Calculated properties

Cu4GeS4 (space group P21/c) was studied in r²SCAN, where its energy above the convex hull equals 55 meV atom⁻¹, its cohesive energy (E_coh) equals 3.80 eV atom⁻¹ and its calculated density equals 4.83 g/cm^3. When Cu4GeS4 (P21/c) is measured, the density is 4.789 g/cm³ (single crystal, calculated from X-ray cell).
The (001) surface of LaSbS (space group P4/nmm) (ending in S over La) was studied in r2SCAN+rVV10, where its outward relaxation of surface S atoms relative to the slab center equals 0.04 angstrom.
Within r²SCAN, Mg3Ni20B6 (space group Fm-3m) is found to have an imaginary part of the dielectric constant due to interband transitions at 3 eV of 12 and an imaginary part of the dielectric constant due to interband transitions at 5 eV of 6.7.
Within r2SCAN+rVV10, C10H18MnN2O8 (space group P21/c) is found to have an elastic stiffness constant C46 of 0.1 GPa.
CmTc2O8 (space group P-3m1) was studied in r2SCAN+rVV10, where its ΔH_f (incl. SOC) equals -1.957 eV atom⁻¹ and its density of states at the Fermi level with spin-orbit coupling equals 0.52 per eV per atom.
The (100) face of Mg3PdO2(BO3)2 (space group C2/m) (outermost layer O, subsurface Mg, O and B) was studied in r²SCAN, where its surface energy σ equals 0.67 J/m².
Within r2SCAN+rVV10, AlNb4Te8 (space group R3m) is found to have a formation enthalpy of -0.56 eV atom⁻¹.
Within r²SCAN, Mg3TiNi4 (space group P4/mmm) is found to have an elastic stiffness constant C11 of 153 GPa, an elastic stiffness constant C12 of 92.9 GPa, an elastic stiffness constant C13 of 85.0 GPa, an elastic stiffness constant C33 of 132 GPa, an elastic stiffness constant C44 of 71.5 GPa and an elastic stiffness constant C66 of 70.5 GPa.
SrRuPdAs2 (space group I-4m2) was studied in r²SCAN, where its color coordinate L* equals 71, its CIE 1976 a* coordinate equals -3, its CIE b* equals 7 and its C* equals 8.
Ti2Mn3Al (space group P4/mmm) was studied in r²SCAN, where its spectral position of the reflectivity minimum equals 420 nm and its R_min at the reflectivity dip equals 43 %.
Sr2ZnSnS5 (space group Cmc21) was studied in r²SCAN, where its Pugh's ratio B/G equals 1.98, its speed of longitudinal sound waves equals 4.36 km s⁻¹, its transverse acoustic velocity equals 2.40 km s⁻¹, its average elastic wave velocity v_m equals 2.67 km s⁻¹, its θ_Debye equals 279 K and its glass limit of κ_lat equals 0.62 W m⁻¹ K⁻¹.
Within r²SCAN, AlBiTe (space group Cmc21) (on the lattice of AlBiSe) is found to have a DOS within ~0.2 eV of E_F of 0.202 states/eV per atom.